Computed values

formula; theory; remark; result; expt.
rhombohedral aluminum fluoride (011̄2)/cubic cadmium telluride (110) junction; r2SCAN+rVV10 with HSE06 band edges; -; "valence-band edge of AlF₃ above that of CdTe -7.29 eV; conduction-band edge of AlF₃ above that of CdTe 2.16 eV"; -
cubic strontium telluride (100)/cubic barium zirconate (100) junction; r2SCAN+rVV10 with HSE06 band edges; -; "valence-band edge of SrTe above that of BaZrO₃ 2.84 eV; conduction-band edge of SrTe above that of BaZrO₃ 0.355 eV"; -
pyrochlore gadolinium stannate (110)/orthorhombic lithium triborate (100) junction; r2SCAN+rVV10 with HSE06 band edges; 4f levels left out; "valence-band edge of Gd₂Sn₂O₇ above that of LiB₃O₅ 0.56 eV; conduction-band edge of Gd₂Sn₂O₇ above that of LiB₃O₅ -3.30 eV"; -
Pca21 HfO2(100) on R-3m GeSb2Te4(0001); r2SCAN+rVV10 with HSE06 band edges; -; "valence-band edge of HfO₂ above that of GeSb₂Te₄ -3.25 eV; conduction-band edge of HfO₂ above that of GeSb₂Te₄ 2.56 eV"; -
trigonal MgAl₂C₂(0001)/aragonite-type lanthanum borate (011) junction; r2SCAN+rVV10 with HSE06 band edges; -; "valence-band edge of MgAl₂C₂ above that of LaBO₃ 5.17 eV; conduction-band edge of MgAl₂C₂ above that of LaBO₃ 0.966 eV"; -
cubic magnesium sulfide (100)/rhombohedral sodium lutetium sulfide (101̄4) junction; r2SCAN+rVV10 with HSE06 band edges; -; "valence-band edge of MgS above that of NaLuS₂ -0.26 eV; conduction-band edge of MgS above that of NaLuS₂ 0.33 eV"; -
Fddd Sc2Se3(001) on Pnma YF3(010); r2SCAN+rVV10 with HSE06 band edges; -; "valence-band edge of Sc₂Se₃ above that of YF₃ 6.05 eV; conduction-band edge of Sc₂Se₃ above that of YF₃ -3.02 eV"; -
hexagonal boron nitride (0001)/tetragonal BaAu₂O₄(110) junction; r2SCAN+rVV10 with HSE06 band edges; -; "valence-band edge of BN above that of BaAu₂O₄ -0.640 eV; conduction-band edge of BN above that of BaAu₂O₄ 1.87 eV"; -
silicon carbide (110) [F4̄3m]/cubic rubidium sulfide (110) junction; r2SCAN+rVV10 with HSE06 band edges; -; "valence-band edge of SiC above that of Rb₂S 0.45 eV; conduction-band edge of SiC above that of Rb₂S -0.29 eV"; -
cubic potassium nickel trifluoride (100)/tetragonal BST50(110) [perovskite (100)] junction; r2SCAN+rVV10 with HSE06 band edges; -; "valence-band edge of KNiF₃ above that of BaSrTi₂O₆ -1.94 eV; conduction-band edge of KNiF₃ above that of BaSrTi₂O₆ 1.00 eV"; -
Fd-3m Si(110) on F-43m SiGe(110); r2SCAN+rVV10 with dielectric-dependent hybrid r2SCAN band edges; not checked against measurements; "valence-band edge of Si above that of SiGe -0.44 eV; conduction-band edge of Si above that of SiGe -0.34 eV"; the interface of Si with Si0.5Ge0.5: valence band offset = 0.36 eV (Si0.5Ge0.5's edge is the higher, film, strained, on unstrained Si (y = 0), error 60 meV, in situ x-ray photoemission), conduction band offset = 130 meV (Si0.5Ge0.5's edge is the higher, film, strained, on Si0.75Ge0.25 buffer, error 60 meV, in situ x-ray photoemission)
orthorhombic thorium disulfide (001)/stannite silver zinc tin sulfide (110) junction; r2SCAN+rVV10 with HSE06 band edges; -; "valence-band edge of ThS₂ above that of Ag₂ZnSnS₄ 0.139 eV; conduction-band edge of ThS₂ above that of Ag₂ZnSnS₄ 0.462 eV"; -
cubic zinc selenide (110)/tetragonal Si₃Ge(112) [diamond structure (110)] junction; r2SCAN+rVV10; not checked against measurements; "valence-band edge of ZnSe above that of Si₃Ge -1.10 eV; conduction-band edge of ZnSe above that of Si₃Ge 0.22 eV"; -
rhombohedral manganese titanate (011̄2)/orthorhombic InGaN₂(010) [wurtzite (10-10)] junction; r2SCAN+rVV10 with HSE06 band edges; -; "valence-band edge of MnTiO₃ above that of InGaN₂ -0.04 eV; conduction-band edge of MnTiO₃ above that of InGaN₂ 1.73 eV"; -
P-3m1 SrZn2As2(10-11) on Pmc21 ScAlN2(110) [wurtzite (10-10)]; r2SCAN+rVV10 with HSE06 band edges; -; "valence-band edge of SrZn₂As₂ above that of ScAlN₂ 2.15 eV; conduction-band edge of SrZn₂As₂ above that of ScAlN₂ -0.972 eV"; -
orthorhombic ruthenium diarsenide (001)/tetragonal copper indium sulfide (101) junction; r2SCAN+rVV10 with HSE06 band edges; -; "valence-band edge of RuAs₂ above that of CuInS₂ 0.267 eV; conduction-band edge of RuAs₂ above that of CuInS₂ 0.0765 eV"; -
antiperovskite potassium auride oxide (110)/cubic calcium selenide (100) junction; r2SCAN+rVV10 with HSE06 band edges; -; "valence-band edge of K₃AuO above that of CaSe -0.52 eV; conduction-band edge of K₃AuO above that of CaSe -1.96 eV"; -
hexagonal cadmium sulfide (112̄0)/orthorhombic scandium(III) telluride (001) junction; r2SCAN+rVV10 with HSE06 band edges; -; "valence-band edge of CdS above that of Sc₂Te₃ -1.99 eV; conduction-band edge of CdS above that of Sc₂Te₃ -0.126 eV"; -
tetragonal lanthanum oxyfluoride (001)/orthorhombic barium zinc oxysulfide (010) junction; r2SCAN+rVV10 with HSE06 band edges; -; "valence-band edge of LaOF above that of BaZnOS -1.67 eV; conduction-band edge of LaOF above that of BaZnOS 1.34 eV"; -
I-42d CuPN2(101) on Fm-3m KBr(100); r2SCAN+rVV10 with HSE06 band edges; -; "valence-band edge of CuPN₂ above that of KBr 1.07 eV; conduction-band edge of CuPN₂ above that of KBr -1.15 eV"; -
tetragonal Ba₂ZrO₄(001)/cubic TiPtSn(110) junction; r2SCAN+rVV10 with HSE06 band edges; -; "valence-band edge of Ba₂ZrO₄ above that of TiPtSn -3.94 eV; conduction-band edge of Ba₂ZrO₄ above that of TiPtSn -0.535 eV"; -
I4/mmm Sr4P2O(001) on P-4m2 CdZnTe2(100) [zincblende (110)]; r2SCAN+rVV10 with HSE06 band edges; -; "valence-band edge of Sr₄P₂O above that of CdZnTe₂ 0.178 eV; conduction-band edge of Sr₄P₂O above that of CdZnTe₂ 0.554 eV"; -
orthorhombic ScAlN₂(100) [wurtzite (11-20)]/orthorhombic tantalum(V) nitride (001) junction; r2SCAN+rVV10 with HSE06 band edges; -; "valence-band edge of ScAlN₂ above that of Ta₃N₅ 0.517 eV; conduction-band edge of ScAlN₂ above that of Ta₃N₅ 2.49 eV"; -
P-4m2 InGaAs2(001) [zincblende (100)] on I-42d AgGaS2(101); r2SCAN+rVV10 with HSE06 band edges; -; "valence-band edge of InGaAs₂ above that of AgGaS₂ 1.23 eV; conduction-band edge of InGaAs₂ above that of AgGaS₂ -0.49 eV"; -
tetragonal PZT 50/50 (110) [perovskite (100)]/cubic germanium telluride (100) junction; r2SCAN+rVV10 with HSE06 band edges; -; valence-band edge of Pb₂ZrTiO₆ above that of GeTe -1.12 eV; -
6H silicon carbide (0001)B/trigonal platinum disulfide (0001) junction; r2SCAN+rVV10 with HSE06 band edges; -; "valence-band edge of SiC above that of PtS₂ 0.09 eV; conduction-band edge of SiC above that of PtS₂ 1.81 eV"; -
monoclinic InGa₃N₄(010) [wurtzite (11-20)]/Ruddlesden-Popper Ca₃Ti₂O₇(100) junction, coincidence cell 2; r2SCAN+rVV10 with HSE06 band edges; -; "valence-band edge of InGa₃N₄ above that of Ca₃Ti₂O₇ 2.44 eV; conduction-band edge of InGa₃N₄ above that of Ca₃Ti₂O₇ 0.592 eV"; -
chalcopyrite magnesium germanium phosphide (110)/tetragonal zinc silicon arsenide (110) junction; r2SCAN+rVV10; not checked against measurements; "valence-band edge of MgGeP₂ above that of ZnSiAs₂ -0.62 eV; conduction-band edge of MgGeP₂ above that of ZnSiAs₂ -0.26 eV"; -
P-3m1 TiS2(0001) on P-3m1 Nd2O2S(0001); r2SCAN+rVV10 with HSE06 band edges; 4f levels left out; "valence-band edge of TiS₂ above that of Nd₂O₂S 0.0101 eV; conduction-band edge of TiS₂ above that of Nd₂O₂S -3.27 eV"; -
tetragonal scandium phosphate (110)/monoclinic gallium oxide (100) junction; r2SCAN+rVV10 with HSE06 band edges; -; "valence-band edge of ScPO₄ above that of Ga₂O₃ -1.30 eV; conduction-band edge of ScPO₄ above that of Ga₂O₃ 1.24 eV"; -
tetragonal zirconia(101)/rhombohedral molybdenum disulfide (0001) junction; r2SCAN+rVV10 with HSE06 band edges; -; "valence-band edge of ZrO₂ above that of MoS₂ -2.44 eV; conduction-band edge of ZrO₂ above that of MoS₂ 1.84 eV"; -
cubic zinc selenide (100)/double perovskite tricalcium tungstate (001) junction, coincidence cell 3; r2SCAN+rVV10 with HSE06 band edges; -; "valence-band edge of ZnSe above that of Ca₃WO₆ 2.15 eV; conduction-band edge of ZnSe above that of Ca₃WO₆ -0.130 eV"; -